Computed values

Ca5(BO3)3F (Cm); r²SCAN; ⟨V$_{Bader}$⟩(Ca): 11.9 Å3; ⟨V$_{Bader}$⟩(B): 1.6 Å3; ⟨V$_{Bader}$⟩(O): 16.1 Å3; ⟨V$_{Bader}$⟩(F): 16.8 Å3
Ta$_{2}$C(100) slab (Pnma, #62), terminated by Ta over C; r²SCAN; scalar surface stress ½ Tr f (positive if tensile): 2.0 N/m
LaAgAl5 (P4/mmm); r²SCAN; ρλ figure of merit along the worst transport axis: 23.3 ×10⁻¹⁶ Ω m²
AgMg$_{2}$InSe$_{4}$ (I$\bar{4}$2m, #121); r2SCAN with spin–orbit coupling; intrinsic thermopower at 900 K with a scattering rate proportional to the density of states: -897 μV K⁻¹
C11H18CdO10 (P-1), (010) surface, ending in 4 H (out of H4O) over H, CHO, O (out of H4O) and H; r2SCAN+rVV10; scalar surface stress ½ Tr f (positive if tensile): 0.2 N/m
YCu$_{4}$Ga (F$\bar{4}$3m, #216); r²SCAN; bulk modulus: 120 GPa
C2HgN2Se2 (P21/c); rVV10 (remark: doubtful); hole conductivity effective mass (directional harmonic mean): 1.243 m0
Be$_{2}$GeCl$_{6}$ (C2/c, #15); r²SCAN; E(VB) − E(VB−1): 0.35 eV
VPS$_{4}$ (C2/m, #12); r2SCAN+rVV10; electron band mass: 7.30 m0
RuC$_{4}$O$_{4}$I$_{2}$ (C2/c, #15); r2SCAN+rVV10; electric field gradient V$_{zz}$ at Ru: -5.60 ×10²¹ V/m²; EFG asymmetry parameter η at the Ru site: 0.31; absolute value of eQV_zz/h at the ruthenium nucleus: 62.3 MHz; highest pure quadrupole resonance frequency of ruthenium: 18.4 MHz; electric field gradient V$_{zz}$ at I: 74.5 ×10²¹ V/m²; EFG asymmetry parameter η at the I site: 0.10
Cs$_{2}$SrSnCl$_{6}$ (Fm$\bar{3}$m, #225); r2SCAN+rVV10; electron band mass: 0.72 m0
MgNiGaO$_{4}$ (Imma, #74); BEEF-vdW; density of electronic states g(E) within roughly 0.4 eV on either side of the Fermi level: 0.192 states/eV per atom; spin polarisation near the Fermi level: 80.41 %; highest spin moment of any atom: 0.769 μB
Sc3SiC (Pm-3m); GW (G0W0@PBE); density of electronic states g(E) within roughly 0.2 eV on either side of the Fermi level: 0.441 states/eV per atom
Sn$_{2}$SiS$_{4}$ (P2$_{1}$/c, #14); r2SCAN+rVV10 shifted to the HSE06 gap; calculated excess of the optical onset over the energy gap: 0.19 eV; energy at which direct absorption first reaches 10 per micrometre: 3.15 eV; α$_{dir}$(589 nm): 0.00 per μm; limiting efficiency of a 0.5-micrometre-thick solar cell based on the direct absorption spectrum: 7.2 %
Ta$_{2}$Rh$_{2}$In (I4/mmm, #139); r²SCAN; elastic shear modulus: 47.8 GPa; Young modulus: 132 GPa; Poisson ratio (ν): 0.38; crystal density: 13.4 g/cm^3; bulk modulus (K): 182 GPa; elastic anisotropy (universal index): 1.6
MoRuCoAl (Pmmm, #47); r²SCAN; density of electronic states g(E) within roughly 0.2 eV on either side of the Fermi level: 0.379 states/eV per atom; average Fermi velocity: 5.113 10⁵ m/s; spin polarisation near the Fermi level: 48.94 %; Hill shear modulus: 104.8 GPa; E$_{VRH}$: 272.8 GPa; highest spin moment of any atom: 1.545 μB
Co$_{2}$UN$_{2}$ (P4mm, #99); r²SCAN; crystal density: 10.69 g/cm^3; energy relative to competing phases: 175 meV per atom; cohesive energy: 5.66 eV atom⁻¹; Fermi-level density of states: 0.56 per eV per atom
CsInW$_{2}$O$_{8}$ (P$\bar{3}$m1, #164); r²SCAN; formation energy per atom: -2.26 eV atom⁻¹
LaNiGe$_{2}$ (Cmcm, #63); r²SCAN; bulk modulus: 101 GPa
trigonal MgI$_{2}$(01$\bar{1}$1) on tetragonal La$_{2}$O$_{2}$Te(102), lattice match 2; r2SCAN+rVV10 with HSE06 band edges; valence band offset ΔE$_{v}$ (positive if lower in La$_{2}$O$_{2}$Te): -3.08 eV; conduction band offset ΔE$_{c}$ (positive if lower in La$_{2}$O$_{2}$Te): -1.56 eV
Zr$_{2}$Ni$_{6}$Rh (C2/m, #12); r²SCAN; Zr 4d orbital occupancy per atom: 3.1; normalized first moment of the occupied Zr 4d projected density of states about E$_{F}$: -2.69 eV; Ni 3d orbital occupancy per atom: 8.8; normalized first moment of the occupied Ni 3d projected density of states about E$_{F}$: -1.93 eV; Rh 4d orbital occupancy per atom: 8.4; normalized first moment of the occupied Rh 4d projected density of states about E$_{F}$: -3.33 eV
Ni5RhCu2 (Immm); r²SCAN; Ni 3d orbital occupancy per atom: 8.8; normalized first moment of the occupied Ni 3d projected density of states about E$_{F}$: -1.98 eV; Rh 4d orbital occupancy per atom: 8.4; normalized first moment of the occupied Rh 4d projected density of states about E$_{F}$: -3.11 eV; Cu 3d orbital occupancy per atom: 9.7; normalized first moment of the occupied Cu 3d projected density of states about E$_{F}$: -2.91 eV
CuO (P42/mmc), Te substituting for Cu, 1 in 16; PBEsol+DMFT; largest persistent d-electron local moment in the paramagnet: 0.864 μB; highest instantaneous on-site magnetic moment of the d electrons: 0.949 μB
TaCo$_{2}$In (Fm$\bar{3}$m, #225); PBEsol+SOC; magnetic moment per atom: 0.50 Bohr magnetons per atom